## Cd4SSe2Te in R3m
DFT-PBEsol results
mean atomic volume: 22.7 Å³/atom